Task: estimate the HSEsol result for zinc-blende AlP (F-43m).
Answer: enthalpy of formation -0.71 eV atom⁻¹
Experiment gives AlP (F-43m) a formation enthalpy of -166.5 kJ/mol, or -0.8628 eV/atom (single crystal, 298 K).

Task: estimate the r2SCAN result for Ba1 Gd1 Sb1 (P4/nmm).
Answer: enthalpy of formation -1.07 eV atom⁻¹

Task: estimate the r2SCAN result for ErCrO4(OH) (P21/c).
Answer: enthalpy of formation -2.43 eV atom⁻¹

Q: What does r2SCAN+U+rVV10 give for Br6 Mn1 Na1 Pu1 (P-31c)?
A: The enthalpy of formation is -1.65 eV atom⁻¹.

Q: What does LAK give for Heusler Ru₂MnSi (Fm-3m)?
A: The enthalpy of formation is -0.56 eV atom⁻¹.

Task: estimate the r2SCAN result for C1 S1 Zr2 (R3m).
Answer: enthalpy of formation -1.53 eV atom⁻¹

Q: What does r2SCAN+rVV10 give for ordered Sn₀.₅Ge₀.₅S₂ (C2/m)?
A: The enthalpy of formation is -0.38 eV atom⁻¹.

Task: estimate the PET-OMAD-S (machine-learned potential) result for N1 Pd1 V2 (R3m).
Answer: enthalpy of formation -0.85 eV atom⁻¹

Q: What does r2SCAN+rVV10 give for O5 Ru2 (C2/m)?
A: The enthalpy of formation is -0.98 eV atom⁻¹.

Q: What does r2SCAN+U give for F1 Np1 O4 P1 (Pnma)?
A: The enthalpy of formation is -3.20 eV atom⁻¹.

Task: estimate the r2SCAN result for In2 Mg1 Ru1 (Cmcm).
Answer: enthalpy of formation -0.12 eV atom⁻¹

Task: estimate the r2SCAN result for Ba5 O15 Ta1 Y3 Zn3 (P6₃mc).
Answer: enthalpy of formation -2.95 eV atom⁻¹